{"formula": "tetragonal Mn₂Sb", "xc": "DFT (LDA)", "remark": "in its own antiferromagnetic order", "magnetic moment [μB/formula unit]": 0.00}
{"formula": "orthorhombic Cs₂GeO₃", "sg": "Cmcm, No. 63", "xc": "r²SCAN0", "total magnetic moment per formula unit [μB]": 0.00}
{"formula": "orthorhombic nickel palladium oxide Ni₂PdO₄", "sg": "Cmmm, No. 65", "xc": "r²SCAN+U", "magnetic moment [μB/formula unit]": 0.00}
{"formula": "monoclinic Mg₂Si₃O₈", "sg": "C2/m, No. 12", "xc": "DFT-r2SCAN", "net moment [μB/formula unit]": 0.00}
{"formula": "tetragonal intermetallic Fe₄Co₅", "sg": "I4/mmm, No. 139", "xc": "DFT-r2SCAN", "net magnetic moment [μB/formula unit]": 20.69}
{"formula": "orthorhombic strontium copper oxide SrCu₂O₄", "sg": "Cmmm, No. 65", "xc": "DFT-HSE06", "total spin moment per formula unit [μB]": 0.00}
{"formula": "tetragonal intermetallic Fe₅Al₆", "sg": "I4/mmm, No. 139", "xc": "DFT-r2SCAN", "net moment [μB per formula unit]": 0.00}
{"formula": "tetragonal PdCo₂GeSi₂", "sg": "P4/mmm, No. 123", "xc": "LAK", "remark": "another spin order may be lower", "total magnetic moment [μB/formula unit]": 1.70}
{"formula": "monoclinic barium lutetium oxide BaLu₂O₄", "sg": "P2₁/m, No. 11", "xc": "DFT-r2SCAN", "total magnetic moment per formula unit [μB]": 0.00}
{"formula": "tetragonal rhodium gold zinc telluride Rh₆Au₂Zn₆Te", "sg": "P-4m2, No. 115", "xc": "DFT-r2SCAN", "net magnetic moment [μB/formula unit]": 0.00}
{"formula": "huntite-type HoFe₃B₄O₁₂", "sg": "R32, No. 155", "xc": "r²SCAN+U", "remark": "4f moments left out", "magnetic moment per formula unit [μB]": 0.00}
{"formula": "trigonal Ca₃TeSe₂", "sg": "P-3m1, No. 164", "xc": "r²SCAN+rVV10", "magnetic moment [μB per formula unit]": 0.00}
{"formula": "tetragonal neodymium tantalum nitride Nd₃Ta₂N₆", "sg": "I4/mmm, No. 139", "xc": "DFT-r2SCAN", "remark": "4f moments left out", "magnetic moment [μB per formula unit]": 0.00}
{"formula": "FePt2", "sg": "Cmcm", "xc": "DFT-r2SCAN", "magnetic moment per formula unit [μB]": 3.94}
{"formula": "tetragonal PbGeO₄", "sg": "I4₁/a, No. 88", "xc": "DFT-r2SCAN", "total magnetic moment per formula unit [μB]": 0.00}
{"formula": "ReF4", "sg": "P-1", "xc": "DFT-r2SCAN", "remark": "the magnetic order is undecided", "net magnetic moment per formula unit [μB]": 0.00}
{"formula": "orthorhombic intermetallic Cr₅Co", "sg": "Cmmm, No. 65", "xc": "DFT-r2SCAN", "remark": "doubtful; another spin order may be lower", "magnetic moment [μB per formula unit]": 3.12}
{"formula": "monoclinic thallium lead neptunium selenide Tl₃Pb₂NpSe₆", "sg": "C2/m, No. 12", "xc": "r²SCAN+rVV10", "net magnetic moment [μB per formula unit]": 0.00}
{"formula": "Cs4Rb2Mn2O5", "sg": "C2/m", "xc": "PBE+U", "net magnetic moment per formula unit [μB]": 0.00}
{"formula": "rhombohedral barium manganese chromium oxide Ba₂MnCrO₆", "sg": "R-3m, No. 166", "xc": "DFT-r2SCAN", "net moment per formula unit [μB]": 1.0}
{"formula": "cubic Rb₂SiF₆", "sg": "Fm-3m, No. 225", "xc": "r²SCAN+rVV10", "total magnetic moment [μB per formula unit]": 0.00}
{"formula": "monoclinic ZnAg₂SiS₄", "sg": "Pc, No. 7", "xc": "DFT-r2SCAN", "total spin moment [μB/formula unit]": 0.00}
{"formula": "tetragonal FeTe", "sg": "P4/nmm", "xc": "revTPSS", "total spin moment per formula unit [μB]": 1.99}
{"formula": "rhombohedral rubidium manganese selenide RbMn₄Se₈", "sg": "R-3m, No. 166", "xc": "r²SCAN+U", "remark": "the magnetic order is undecided", "net moment [μB/formula unit]": 13.0}